Calculated properties

MgSb2S4 in Pbam, no. 55 | a photovoltaic cell's simulation (drift-diffusion, with HSE06's gap and AMSET on r2SCAN's bands) | cell efficiency under the laser at 520 nm: 2.4 % | fill factor under the laser at 520 nm: 57 % | short-circuit current per watt under the laser at 520 nm: 36 mA/W | open-circuit voltage under the laser at 520 nm: 1.20 V